Computed values

formula & symmetry & case & functional & min. Eg^dir (G0W0, HSE06 start) [eV] & Eg^dir − Eg (HSE06+G0W0) [eV] \\
\hline
monoclinic Cd5OS4 & P21, monoclinic & start: HSE06 & G0W0@HSE06 & 2.41 & 0.00 \\